a fit to the RPA's screening (on r²SCAN's bands) run on perovskite YScO3 finished: inverse range of the screening = 1.45 Å⁻¹
a fit to the RPA's screening (on r²SCAN's bands) run on monoclinic AlPO4 (P2_1) finished: inverse range of the screening = 1.32 Å⁻¹
a fit to the RPA's screening (on r²SCAN's bands) run on Al2Si4O10(O2) (P-1) finished: inverse range of the screening = 1.41 Å⁻¹
a fit to the RPA's screening (on r²SCAN's bands) run on Na3GeTaSi3O12 (Ia-3) finished: inverse range of the screening = 1.40 Å⁻¹
a fit to the RPA's screening (on r²SCAN's bands) run on chalcopyrite CuAlTe2 finished: inverse range of the screening = 1.18 Å⁻¹
a fit to the RPA's screening (on r²SCAN's bands) run on rhombohedral Cu7InAl6O14 (R-3) finished: inverse range of the screening = 1.38 Å⁻¹
a fit to the RPA's screening (on r²SCAN's bands) run on Ti3NbB3O13 (R3) finished: inverse range of the screening = 1.43 Å⁻¹
a fit to the RPA's screening (on r²SCAN's bands) run on Zn2GaTaN4 (Pmn21) finished: inverse range of the screening = 1.40 Å⁻¹
a fit to the RPA's screening (on r²SCAN's bands) run on tetragonal Cd2OS (I-42d) finished: inverse range of the screening = 1.25 Å⁻¹
a fit to the RPA's screening (on r²SCAN's bands) run on Ag2BeSiTe4 (I-4) finished: inverse range of the screening = 1.18 Å⁻¹
a fit to the RPA's screening (on r²SCAN's bands) run on orthorhombic ScAlSe3 (Pnma) finished: inverse range of the screening = 1.18 Å⁻¹